{"formula": "ScIr2Pb", "sg": "Fm-3m", "xc": "SevenNet-l3i5 (machine-learned potential)", "lowest zone-center optical phonon frequency (negative if imaginary) [1/cm]": 49.20}
{"formula": "rhombohedral AsGa5PSb3", "sg": "R3m", "case": "(10-10) plane strained biaxially by +1.6%, remaining dimensions unchanged", "xc": "GGA-PBEsol", "lowest zone-center optical phonon frequency (negative if imaginary) [1/cm]": 35.02}
{"formula": "PdCo8", "sg": "I4/mmm", "case": "+3% biaxial strain in the (001) plane", "xc": "SevenNet-0 (machine-learned potential)", "lowest zone-center optical phonon frequency (negative if imaginary) [1/cm]": 89.47}
{"formula": "monoclinic MoSe6SnW", "sg": "Cm", "xc": "r2SCAN+rVV10", "lowest zone-center optical phonon frequency (negative if imaginary) [1/cm]": 32.77}
{"formula": "cubic AgSr4", "sg": "Pm-3m", "xc": "WC", "lowest zone-center optical phonon frequency (negative if imaginary) [1/cm]": 42.15}
{"formula": "Ga4AlN5", "sg": "Imm2", "xc": "GGA-PBEsol", "lowest zone-center optical phonon frequency (negative if imaginary) [1/cm]": 123.3, "average lattice thermal conductivity at 300 K [W m⁻¹ K⁻¹]": 100.5, "average lattice thermal conductivity of the isotopically pure crystal at 300 K [W m⁻¹ K⁻¹]": 109.2}
{"formula": "Cs2AgAuTe2", "sg": "P-6m2", "xc": "optB88-vdW", "lowest zone-center optical phonon frequency (negative if imaginary) [1/cm]": 34.18}
{"formula": "hcp ruthenium", "sg": "P6_3/mmc", "case": "+1% strain applied along the [1-100] axis", "xc": "GFN1-xTB (tight binding)", "lowest zone-center optical phonon frequency (negative if imaginary) [1/cm]": 154.4}
{"formula": "TaMoSe2Te2", "sg": "P3m1", "case": "-1.6% biaxial strain in the (0001) plane", "xc": "rVV10", "lowest zone-center optical phonon frequency (negative if imaginary) [1/cm]": 19.31}
{"formula": "hexagonal CNbSnV", "sg": "P-6m2", "xc": "PET-MAD-S 1.6 (machine-learned potential)", "lowest zone-center optical phonon frequency (negative if imaginary) [1/cm]": 73.38}
{"formula": "RbKO6", "sg": "C2/m", "xc": "r²SCAN", "lowest zone-center optical phonon frequency (negative if imaginary) [1/cm]": 45.57}
{"formula": "orthorhombic Fe5Ta3", "sg": "Cmmm", "xc": "PET-OMat-S (machine-learned potential)", "lowest zone-center optical phonon frequency (negative if imaginary) [1/cm]": 82.67}
{"formula": "tetragonal Si7Sn3", "sg": "I-4m2", "case": "(001) plane strained biaxially by -1.5%, remaining dimensions unchanged", "xc": "SevenNet-0 (machine-learned potential)", "lowest zone-center optical phonon frequency (negative if imaginary) [1/cm]": 34.63}
{"formula": "cubic MoTa2Ti", "sg": "F-43m", "xc": "PET-OMat-S (machine-learned potential)", "lowest zone-center optical phonon frequency (negative if imaginary) [1/cm]": 112.1}
{"formula": "tetragonal BaNa2Sb2Sr", "sg": "P-4m2", "case": "cell parameters taken from Na2BaSrAs2", "xc": "HISS", "lowest zone-center optical phonon frequency (negative if imaginary) [1/cm]": 58.84}
{"formula": "Cs2AuBr", "sg": "Fm-3m", "xc": "r²SCAN", "lowest zone-center optical phonon frequency (negative if imaginary) [1/cm]": 47.80}
{"formula": "orthorhombic HfIr4Ti3Y2", "sg": "C222", "case": "+0.8% strain applied along the [100] axis", "xc": "PET-OMAD-S (machine-learned potential)", "lowest zone-center optical phonon frequency (negative if imaginary) [1/cm]": 56.95}
{"formula": "tetragonal SSc2", "sg": "P4/nmm", "xc": "GGA-PBEsol", "lowest zone-center optical phonon frequency (negative if imaginary) [1/cm]": 96.64}
{"formula": "Ag2CdSnSTe3", "sg": "Cm", "xc": "GGA-PBEsol", "lowest zone-center optical phonon frequency (negative if imaginary) [1/cm]": 28.57}
{"formula": "tetragonal AuCu2Y3", "sg": "P4/mmm", "xc": "PET-OMat-S (machine-learned potential)", "lowest zone-center optical phonon frequency (negative if imaginary) [1/cm]": 55.60}
{"formula": "Al2SnSe", "sg": "I-42d", "xc": "PET-OMAD-S (machine-learned potential)", "lowest zone-center optical phonon frequency (negative if imaginary) [1/cm]": 57.98}
{"formula": "cubic B3InN4", "sg": "P-43m", "xc": "SevenNet-0 (machine-learned potential)", "lowest zone-center optical phonon frequency (negative if imaginary) [1/cm]": 125.9}
{"formula": "Nb2AuC", "sg": "P63/mmc", "xc": "GGA-PBEsol", "lowest zone-center optical phonon frequency (negative if imaginary) [1/cm]": 58.24, "phonon-limited in-plane resistivity ρab at 300 K [μΩ-cm]": 16.32, "c-axis electron-phonon resistivity at 300 K [μΩ-cm]": 17.00, "electron-phonon coupling strength λ": 0.405, "mean free path le of conduction electrons at 300 K [nm]": 6.753}
{"formula": "rhombohedral B2NSb", "sg": "R3m", "xc": "r²SCAN", "lowest zone-center optical phonon frequency (negative if imaginary) [1/cm]": -244.5}